DFT results

Calculations on Pb₃S₄Sn in #166 (+2.4% (0001) biaxial strain) with DFT (LDA) yield a minimum optical phonon frequency ω_min at the Γ point (imaginary modes negative) of -48.57 cm-1.
With SevenNet-l3i5 (machine-learned potential), we obtain for Gd3RbTl2S6 in C2/m a minimum optical phonon frequency ω_min at the Γ point (imaginary modes negative) of 22.97 cm-1.
With DFT-PBEsol, we obtain for N₆NbZr₅ in #187 a minimum optical phonon frequency ω_min at the Γ point (imaginary modes negative) of 82.27 cm-1, a phonon resistivity ρph perpendicular to c at T = 300 K of 57.48 uOhm cm, a phonon-induced electrical resistivity in the c direction at 300 K of 16.26 uOhm cm, an e-ph coupling constant of 0.426 and an electronic MFP λe (T = 300 K) of 6.402 nm.
With r2SCAN+D3(BJ), we obtain for 1T-SnSe2 in P-3m1 (+1.12% shear strain between [11-20] and [0001]) a minimum optical phonon frequency ω_min at the Γ point (imaginary modes negative) of 122.2 cm-1.
With DFT (r2SCAN), we obtain for CPbSi₄ in #44 a minimum optical phonon frequency ω_min at the Γ point (imaginary modes negative) of 73.95 cm-1.
Calculations on Ag₄NiZn₃ in #123 with DFT-PBEsol yield a minimum optical phonon frequency ω_min at the Γ point (imaginary modes negative) of 64.41 cm-1.
With DFT-PBEsol, we obtain for FeGa₅Hf in #123 (-3.6% [100] uniaxial strain, lateral dimensions fixed) a minimum optical phonon frequency ω_min at the Γ point (imaginary modes negative) of 99.10 cm-1.
Calculations on MgCd2ZnS4 in R3m with MACE-MPA-0 (machine-learned potential) yield a minimum optical phonon frequency ω_min at the Γ point (imaginary modes negative) of 32.96 cm-1.
With DFT-PBEsol, we obtain for PtSe in #160 (+3% (0001) biaxial strain) a minimum optical phonon frequency ω_min at the Γ point (imaginary modes negative) of 76.18 cm-1.
Calculations on CaP₂Ru₂ in #139 (at the lattice parameters of CaCo₂P₂) with DFT-PBEsol yield a minimum optical phonon frequency ω_min at the Γ point (imaginary modes negative) of 163.5 cm-1.
Calculations on AgTiZr₂ in #123 with DFT-PBEsol yield a minimum optical phonon frequency ω_min at the Γ point (imaginary modes negative) of 103.2 cm-1.
With DFT (r2SCAN), we obtain for Ba₂CaSnTe₄ in #10 a minimum optical phonon frequency ω_min at the Γ point (imaginary modes negative) of 33.48 cm-1.
With DFT-PBEsol, we obtain for Sb₃Se₂ in #166 (at the lattice parameters of Sb₃Te₂) a minimum optical phonon frequency ω_min at the Γ point (imaginary modes negative) of 13.02 cm-1.
Calculations on xenotime-type O₄PSc with DFT (r2SCAN) yield a minimum optical phonon frequency ω_min at the Γ point (imaginary modes negative) of 124.7 cm-1, an average lattice thermal conductivity at 300 K of 17.31 W/m·K, a phonon thermal conductivity perpendicular to the c-axis at 300 K of 14.86 W/m·K, a lattice thermal conductivity κL along c at 300 K of 22.22 W/m·K and a κl,avg (300 K, no isotope scattering) of 17.34 W/m·K.
Calculations on CdHg₂MgSe₄ in #99 with PET-MAD-S 1.6 (machine-learned potential) yield a minimum optical phonon frequency ω_min at the Γ point (imaginary modes negative) of 34.40 cm-1.
Calculations on Cd₂Hg₂MgSe₅ in #119 (-1.2% uniaxial deformation along [110]) with DFT (r2SCAN) yield a minimum optical phonon frequency ω_min at the Γ point (imaginary modes negative) of 15.40 cm-1.
With DFT (r2SCAN), we obtain for CaK₂S₄Sn₂ in #12 (+1.2% (100) biaxial strain) a minimum optical phonon frequency ω_min at the Γ point (imaginary modes negative) of 42.90 cm-1.
Calculations on FePbF6 in Fm-3m with DFT-PBEsol yield a minimum optical phonon frequency ω_min at the Γ point (imaginary modes negative) of 18.12 cm-1.
With DFT (r2SCAN), we obtain for ordered Ba₀.₇₅Ca₀.₂₅Te in #123 a minimum optical phonon frequency ω_min at the Γ point (imaginary modes negative) of 31.23 cm-1, a ⟨ε∞⟩ of 5.463 and an isotropically averaged refractive index n(λ → ∞) of 2.337.
Calculations on Li₂NaO₆V₃ in #8 with DFT-PBEsol yield a minimum optical phonon frequency ω_min at the Γ point (imaginary modes negative) of 212.7 cm-1.
With DFT (r2SCAN), we obtain for NbIr5 in Cmmm a minimum optical phonon frequency ω_min at the Γ point (imaginary modes negative) of 115.9 cm-1.
With optPBE-vdW, we obtain for Au₂CaSi₂ in #139 a minimum optical phonon frequency ω_min at the Γ point (imaginary modes negative) of 39.15 cm-1.
Calculations on Cu3Au-type MnZn₃ with hybrid DFT (HSE06) (remark: not the ground state) yield a minimum optical phonon frequency ω_min at the Γ point (imaginary modes negative) of 133.6 cm-1.
Calculations on AgScSe₂ in #160 (+3% [0001] uniaxial strain, lateral dimensions fixed) with DFT-PBEsol yield a minimum optical phonon frequency ω_min at the Γ point (imaginary modes negative) of 51.78 cm-1.